Computed values

According to r2SCAN+rVV10, Sr3Sc2O5I2 (I213) has a formation energy of -3.03 eV per atom.
According to DFT-r2SCAN, BaTeS3 (Pnma) has a formation energy of -1.07 eV per atom.
At the r2SCAN+rVV10 level, Ge1 O2 (P42/nmc, No. 137) shows a formation energy of -1.69 eV per atom. In experiments on Ge1 O2 (phase not stated), the formation enthalpy is -131.7 kcal/mol (298 K).
At the DFT-r2SCAN level, Bi1 F1 (P-3m1, No. 164) shows a formation energy of -1.61 eV per atom.
According to r2SCAN+D3, Cl4 Gd1 La3 O4 (P4mm, No. 99) has a formation energy of -3.54 eV per atom.
According to DFT-PBE, Mo1 Ta1 W2 (Pmmm, No. 47) has a formation energy of -0.11 eV per atom.
According to DFT-r2SCAN, C1 Mo1 Ti1 (I-4m2, No. 119) has a formation energy of -0.47 eV per atom.
According to DFT-r2SCAN, Ba1 K1 Lu3 O6 (C2, No. 5) has a formation energy of -3.32 eV per atom.
According to PET-OMat-S+D3(BJ) (machine-learned potential), Al1 As1 Ga2 P2 (Cm, No. 8) has a formation energy of -0.42 eV per atom.
According to DFT-PBE, Pb2MgF6 (Aea2) has a formation energy of -2.73 eV per atom.
At the DFT-r2SCAN level, Co1 F6 Li1 Ni1 (P42nm, No. 102) shows a formation energy of -2.44 eV per atom.
At the DFT-r2SCAN level, Li1 P2 Rb2 Y1 (P-4m2, No. 115) shows a formation energy of -0.94 eV per atom.